First-principles data

formula & symmetry & case & theory & remark & result \\
\hline
IrRhMg$_6$ & #25 & - & r2SCAN meta-GGA & - & shear modulus 26.9 GPa; Young's modulus 72.8 GPa; Poisson ratio 0.35; density 5.33 g/cm³; hydrostatic bulk modulus 81.9 GPa; universal anisotropy index 1.6 \\
ThCaRb$_2$O$_4$ & #10 & - & r²SCAN shifted to the HSE06 gap & - & refractive index at long wavelengths 1.81; electronic permittivity 3.26; refractive index at 589 nm 1.83; birefringence at long wavelengths 0.064; birefringence at 589 nm 0.069; Abbe number 42 \\
Ir$_3$Fe$_5$(20$\bar{2}$5) surface & #166 & - & r²SCAN+rVV10 & - & surface energy 2.7 J/m² \\
MnP-type IrSi & Pnma & - & TM & - & density of states within about 0.2 eV of the Fermi level 0.409 states/eV per atom \\
Au$_2$P$_3$ & #12 & holes & r²SCAN with spin–orbit coupling & The undoped crystal's own electrons and holes change the coefficient by 10 μV/K or more up to 10²⁰ per cm³ at 300 K, up to 10²⁰ at 600 K and up to 10²⁰ at 900 K, and the second set's often at heavier doping and lower temperature too. Those values hang on the overlap, and on giving electrons and holes the same relaxation time. r2SCAN can close a real gap. HSE06 gives these bands no gap & Seebeck coefficient at 900 K (doping 1e+18 per cm³) 10 μV/K; Seebeck coefficient at 900 K (doping 1e+19 per cm³) 15 μV/K; Seebeck coefficient at 900 K (doping 1e+20 per cm³) 56 μV/K; Seebeck coefficient at 900 K (doping 1e+21 per cm³) 63 μV/K \\
Ga$_3$In$_3$Sb$_2$As$_3$P & #8 & - & DFT (PBEsol) & - & bulk modulus 56 GPa \\
LiNO3 & R-3c & at 300 K & r2SCAN meta-GGA & - & frequency below which heat is carried (90%) 195 cm-1 \\
NiPt3O8 & P-3m1 & +2.25% biaxial strain in the (0001) plane & LDA+U & - & volume 11 Å³ per atom \\